Task: estimate the r2SCAN+rVV10 result for monoclinic CuAuGeSe<sub>3</sub> (Cc).
Answer: unit cell volume 541.2 Å³ and number of formula units Z 4

Task: estimate the PET-OMat-S (machine-learned potential) result for tetragonal TaMoVCrC<sub>2</sub> (P4mm).
Answer: unit cell volume (6 atoms) 69.49 Å³ and volume per atom 11.58 Å³

Q: What does r2SCAN+rVV10 give for corundum-type Mg<sub>4</sub>Ta<sub>2</sub>O<sub>9</sub> (P-3c1)?
A: The unit cell volume is 320.4 Å³ and the number of atoms in the cell is 30.

Q: What does N12 give for tetragonal Pb<sub>4</sub>SnS<sub>3</sub>Se<sub>2</sub> (I4/mmm)?
A: The unit cell volume (Z = 2) is 538.6 Å³.

Task: estimate the DFT-HSE06 result for cubic CaGeBr<sub>6</sub> (Fm-3m).
Answer: unit cell volume 1243 Å³, number of formula units Z 4 and volume per atom 38.86 Å³

Q: What does DFT-r2SCAN give for B2 YRh (Pm-3m)?
A: The unit cell volume is 39.93 Å³, the number of atoms in the cell is 2 and the volume per atom is 19.97 Å³.

Task: estimate the DFT-r2SCAN result for orthorhombic NbLi (Pmma).
Answer: unit cell volume (Z = 2) 70.41 Å³

Task: estimate the BEEF-vdW result for tetragonal Zr<sub>3</sub>Ni<sub>2</sub>Ga (P4/mmm).
Answer: unit cell volume (6 atoms) 104.8 Å³ and volume per atom 17.47 Å³

Task: estimate the SevenNet-0 (machine-learned potential) result for W3TaGeSi7 (Imm2).
Answer: unit cell volume 341.1 Å³ and number of atoms in the cell 24

Q: What does revPBE give for cubic scandium nitride?
A: The unit cell volume (Z = 4) is 93.02 Å³.

Q: What does PET-OMAD-S (machine-learned potential) give for cubic cesium lead fluoride (Pm-3m)?
A: The unit cell volume (5 atoms) is 111.6 Å³.

Task: estimate the r2SCAN+rVV10 result for monoclinic NbMn<sub>2</sub>P<sub>12</sub> (C2/c).
Answer: unit cell volume (Z = 4) 890.4 Å³